Simulation summary

- monoclinic Ni6CuAu [No. 10]: DFT (LDA) (remark: another spin order may be lower) net moment per formula unit 2.94 μB
- rhombohedral HgW2Te4 [No. 166]: HSE06+D3 net moment per formula unit 0.00 μB
- monoclinic Fe3Co2Pt4 [No. 12]: DFT (r2SCAN) net moment per formula unit 14.60 μB
- tetragonal Zr2In3 [No. 83]: DFT (r2SCAN) net moment per formula unit 0.00 μB
- KAlO2 [Fd-3m]: r2SCAN+rVV10 net moment per formula unit 0.00 μB
- AlNbO4 [F-43m]: DFT (PBE) net moment per formula unit 0.00 μB
- CaMn2Sb2 [P-3m1]: DFT (PBEsol) net moment per formula unit 0.00 μB
- D022 VPt3 [I4/mmm]: SCAN (remark: other calculations of this phase find no net moment) net moment per formula unit 1.01 μB
- cubic Bi2Mn2O7 [No. 227]: r2SCAN+U net moment per formula unit 0.00 μB
- tetragonal Ta2TcO7 [No. 119]: DFT (r2SCAN) net moment per formula unit 0.00 μB
- Na2MgSi [P63/mmc]: r2SCAN+rVV10 net moment per formula unit 0.00 μB
- triclinic Fe7Sb10O18Cl8 [No. 2]: r2SCAN+U+rVV10 net moment per formula unit 4.00 μB
- cubic TiCrIrGa [No. 216]: DFT (r2SCAN) net moment per formula unit 0.00 μB
- monoclinic CuSO4 (cupric sulfate) [No. 11]: optB86b-vdW+SOC (remark: not the ground state) net moment per formula unit 1.00 μB
- monoclinic Y3FeGe3 [No. 12]: DFT (r2SCAN) net moment per formula unit 0.00 μB
- Tl3PO4 [P63]: r2SCAN+rVV10 net moment per formula unit 0.00 μB
- Cu3As2 [P2/m]: r2SCAN+rVV10 net moment per formula unit 0.00 μB
- hexagonal Mn3Ge [No. 194]: LDA (VWN) net moment per formula unit 4.32 μB
- monoclinic Sr16PdSn7O30(O2) [No. 6]: r2SCANh net moment per formula unit 0.00 μB
- KPa2ZrP4 [R-3m]: DFT (r2SCAN) net moment per formula unit 0.00 μB
- orthorhombic La3InHf5Se3S10 [No. 42]: DFT (r2SCAN) net moment per formula unit 0.00 μB
- rhombohedral Li5Fe3S7 [No. 146]: r2SCAN+rVV10 net moment per formula unit 0.00 μB
- monoclinic TlBi(AsO4)2 [No. 5]: r2SCAN+rVV10 net moment per formula unit 0.00 μB
- monoclinic B4CN4 [No. 8]: DFT (PBE) net moment per formula unit 0.00 μB
- monoclinic Ga2Si2O7 [No. 15]: hybrid DFT (HSE06) net moment per formula unit 0.00 μB
- tetragonal Mg8AlSi7As16 [No. 81]: DFT (r2SCAN) net moment per formula unit 0.00 μB
- orthorhombic Sr4V4O11 [No. 65]: DFT (r2SCAN) net moment per formula unit 0.00 μB
- rhombohedral NaIn2TiCl6 [No. 148]: DFT (r2SCAN) (remark: another spin order may be lower) net moment per formula unit 1.0 μB
- forsterite (dimagnesium silicate): DFT (r2SCAN) net moment per formula unit 0.00 μB
- hexagonal HfMn5O6 [No. 174]: hybrid DFT (HSE06) (remark: not the ground state) net moment per formula unit 23.16 μB
- monoclinic MoO3·H2O [No. 4]: DFT (PBEsol) net moment per formula unit 0.00 μB
- rhombohedral LiMgNiZn3 [No. 160]: hybrid DFT (HSE06) net moment per formula unit 0.00 μB